DFT results

At the r2SCAN level, BiZnMg14 (space group P-6m2) shows a width of hyperbolic range of 0.00 eV and a mean interband ε2 from 800 to 2500 nm of 81.

According to r²SCAN+rVV10, YPaSe4 (space group C2/m) has a field gradient Vzz (Y) of 2.99 ×10²¹ V/m², a field gradient's asymmetry (Y) of 0.02, a field gradient Vzz (Pa) of 19.5 ×10²¹ V/m² and a field gradient's asymmetry (Pa) of 0.32.

At the a learned potential level, MgO-SiO2-Al2O3-Ta2O5 glass (33.1 mol% SiO2, 8 mol% Al2O3 and 6.3 mol% Ta2O5, balance MgO) shows a density of 3.553 g/cm³, a number density of 80.122 atoms/nm³ and a mean coordination of the cations of 4.635.

At the r²SCAN+rVV10 level, RuY2O6 (space group P21/c) shows a bulk modulus of 98 GPa.

At the r2SCAN level, TlGeBrF6 (space group P1) shows an energy above hull of 49 meV/atom, a cohesive energy of 3.50 eV/atom, a density of 5.65 g/cm³ and a formation energy with spin-orbit coupling of -2.088 eV/atom.

At the r²SCAN + SOC level, holes in Mg3CdTe4 (space group P-43m) shows a Seebeck coefficient at 600 K (doping 1e+18 per cm³) of 631 μV/K, a Seebeck coefficient at 600 K (doping 1e+19 per cm³) of 434 μV/K, a Seebeck coefficient at 600 K (doping 1e+20 per cm³) of 242 μV/K and a Seebeck coefficient at 600 K (doping 1e+21 per cm³) of 95 μV/K.

Experimentally, CaO (Fm-3m) has a bulk modulus of 112 GPa (300 K, adiabatic). According to r²SCAN+rVV10, rock-salt CaO (space group Fm-3m) has a bulk modulus of 120 GPa.

According to r²SCAN+rVV10, Te42Ge29As21Se8 glass (remark: a learned potential made the glass; its conductivities tend to be high) has a Cahill-Pohl minimum thermal conductivity at 300 K of 0.27 W/(m K), a Cahill-Pohl minimum thermal conductivity at high temperature of 0.28 W/(m K), a longitudinal speed of sound of 2.38 km/s and a transverse speed of sound of 1.29 km/s.